Computed values

At the r2SCAN meta-GGA level, Sc2Pt2Al3Ge (No. 8) shows an abs. cross section per particle volume (small sphere in water, 400–700 nm) of 14 μm²/μm³ and an abs. cross section per particle volume (small sphere in water, 700–1350 nm) of 4.4 μm²/μm³. At the r2SCAN meta-GGA level, BaPd2GeAs (No. 139) shows an abs. cross section per particle volume (small sphere in water, 400–700 nm) of 26 μm²/μm³ and an abs. cross section per particle volume (small sphere in water, 700–1350 nm) of 8.1 μm²/μm³. According to r2SCAN meta-GGA, BaAu3Si (R3m) has an abs. cross section per particle volume (small sphere in water, 400–700 nm) of 21 μm²/μm³ and an abs. cross section per particle volume (small sphere in water, 700–1350 nm) of 6.7 μm²/μm³. At the r2SCAN meta-GGA level, Ta3W13 (Amm2) shows an abs. cross section per particle volume (small sphere in water, 400–700 nm) of 11 μm²/μm³ and an abs. cross section per particle volume (small sphere in water, 700–1350 nm) of 4.5 μm²/μm³. At the r2SCAN+rVV10 level, TaSe2 (No. 186) shows an abs. cross section per particle volume (small sphere in water, 400–700 nm) of 24 μm²/μm³ and an abs. cross section per particle volume (small sphere in water, 700–1350 nm) of 5.6 μm²/μm³. At the r2SCAN meta-GGA level, BaNi3Ge2 (No. 194) shows an abs. cross section per particle volume (small sphere in water, 400–700 nm) of 25 μm²/μm³ and an abs. cross section per particle volume (small sphere in water, 700–1350 nm) of 6.9 μm²/μm³. According to r2SCAN meta-GGA, Rh5CuIn4 (No. 123) has an abs. cross section per particle volume (small sphere in water, 400–700 nm) of 19 μm²/μm³ and an abs. cross section per particle volume (small sphere in water, 700–1350 nm) of 5.9 μm²/μm³. According to r2SCAN meta-GGA, MgPd5Bi (No. 123) has an abs. cross section per particle volume (small sphere in water, 400–700 nm) of 16 μm²/μm³ and an abs. cross section per particle volume (small sphere in water, 700–1350 nm) of 4.1 μm²/μm³. At the r2SCAN meta-GGA level, Zr3Rh2Si4 (No. 12) shows an abs. cross section per particle volume (small sphere in water, 400–700 nm) of 15 μm²/μm³ and an abs. cross section per particle volume (small sphere in water, 700–1350 nm) of 4.9 μm²/μm³. At the r2SCAN+rVV10 level, NbNiTe5 (No. 63) shows an abs. cross section per particle volume (small sphere in water, 400–700 nm) of 15 μm²/μm³ and an abs. cross section per particle volume (small sphere in water, 700–1350 nm) of 5.8 μm²/μm³. At the r2SCAN meta-GGA level, Y2IrZn (No. 11) shows an abs. cross section per particle volume (small sphere in water, 400–700 nm) of 20 μm²/μm³ and an abs. cross section per particle volume (small sphere in water, 700–1350 nm) of 6.1 μm²/μm³. According to r2SCAN+rVV10, ZnBi (P63/mmc) has an abs. cross section per particle volume (small sphere in water, 400–700 nm) of 9.5 μm²/μm³ and an abs. cross section per particle volume (small sphere in water, 700–1350 nm) of 3.4 μm²/μm³. According to r2SCAN+rVV10, KZnBi (No. 194) has an abs. cross section per particle volume (small sphere in water, 400–700 nm) of 7.8 μm²/μm³ and an abs. cross section per particle volume (small sphere in water, 700–1350 nm) of 2.6 μm²/μm³. According to r2SCAN meta-GGA, Zr6ZnBi (No. 200) has an abs. cross section per particle volume (small sphere in water, 400–700 nm) of 18 μm²/μm³ and an abs. cross section per particle volume (small sphere in water, 700–1350 nm) of 4.2 μm²/μm³. According to r2SCAN meta-GGA, ScMgNi2 (No. 123) has an abs. cross section per particle volume (small sphere in water, 400–700 nm) of 21 μm²/μm³ and an abs. cross section per particle volume (small sphere in water, 700–1350 nm) of 6.5 μm²/μm³. At the r2SCAN meta-GGA level, CaPd2Al2 (No. 139) shows an abs. cross section per particle volume (small sphere in water, 400–700 nm) of 36 μm²/μm³ and an abs. cross section per particle volume (small sphere in water, 700–1350 nm) of 2.1 μm²/μm³. At the r2SCAN meta-GGA level, Sr3Zn4Ge2 (No. 12) shows an abs. cross section per particle volume (small sphere in water, 400–700 nm) of 24 μm²/μm³ and an abs. cross section per particle volume (small sphere in water, 700–1350 nm) of 5.6 μm²/μm³. According to r2SCAN meta-GGA, YRhIn4Ga (P4/mmm) has an abs. cross section per particle volume (small sphere in water, 400–700 nm) of 15 μm²/μm³ and an abs. cross section per particle volume (small sphere in water, 700–1350 nm) of 4.6 μm²/μm³. At the r2SCAN meta-GGA level, Ir3PtGe4 (No. 6) shows an abs. cross section per particle volume (small sphere in water, 400–700 nm) of 9.7 μm²/μm³ and an abs. cross section per particle volume (small sphere in water, 700–1350 nm) of 5.1 μm²/μm³. According to r2SCAN meta-GGA, CoPaON (No. 123) has an abs. cross section per particle volume (small sphere in water, 400–700 nm) of 11 μm²/μm³ and an abs. cross section per particle volume (small sphere in water, 700–1350 nm) of 7.8 μm²/μm³. According to r2SCAN meta-GGA, Ni5Zn2Si (No. 139) has an abs. cross section per particle volume (small sphere in water, 400–700 nm) of 21 μm²/μm³ and an abs. cross section per particle volume (small sphere in water, 700–1350 nm) of 4.1 μm²/μm³. According to r2SCAN meta-GGA, NiPtGe2 (No. 31) has an abs. cross section per particle volume (small sphere in water, 400–700 nm) of 13 μm²/μm³ and an abs. cross section per particle volume (small sphere in water, 700–1350 nm) of 5.4 μm²/μm³. At the r2SCAN meta-GGA level, Ba2GaSn2 (No. 12) shows an abs. cross section per particle volume (small sphere in water, 400–700 nm) of 12 μm²/μm³ and an abs. cross section per particle volume (small sphere in water, 700–1350 nm) of 4.3 μm²/μm³. According to r2SCAN meta-GGA, Mn2FePt (I-4m2) has an abs. cross section per particle volume (small sphere in water, 400–700 nm) of 10 μm²/μm³ and an abs. cross section per particle volume (small sphere in water, 700–1350 nm) of 4.9 μm²/μm³.